Calculated properties

KGdS2 (R-3m), at 600 K / r2SCAN+rVV10 / lattice thermal conductivity: 2.3 W/(m K) / isotopically pure lattice thermal conductivity: 2.4 W/(m K) / lattice thermal conductivity in 100 nm grains: 1.9 W/(m K) / lattice thermal diffusivity: 1.5 mm²/s / isochoric heat capacity: 1.56 MJ/(m³ K) / heat capacity weighted anharmonic linewidth percent of frequency: 3.3
NiGa2Te4 (P1), temperature: 300 K / r2SCAN+rVV10 / lattice thermal conductivity: 2.6 W/(m K) / isotopically pure lattice thermal conductivity: 2.7 W/(m K) / lattice thermal conductivity in 100 nm grains: 1.8 W/(m K) / lattice thermal diffusivity: 1.9 mm²/s / isochoric heat capacity: 1.39 MJ/(m³ K) / heat capacity weighted anharmonic linewidth percent of frequency: 1.2
D019 Ni3In, temperature: 600 K / r²SCAN (remark: metallic, and in good metals electrons carry most of the heat; the lattice part leaves out scattering by electrons, so may be too high) / lattice thermal conductivity (a): 2.1 W/(m K) / lattice thermal conductivity (b): 2.1 W/(m K) / lattice thermal conductivity (c): 3.4 W/(m K)
CaSc2S4 (Pnma), temperature: 600 K / r²SCAN / lattice thermal conductivity: 1.8 W/(m K) / isotopically pure lattice thermal conductivity: 1.8 W/(m K) / lattice thermal conductivity in 100 nm grains: 1.6 W/(m K) / lattice thermal diffusivity: 0.93 mm²/s / isochoric heat capacity: 1.95 MJ/(m³ K) / heat capacity weighted anharmonic linewidth percent of frequency: 4.0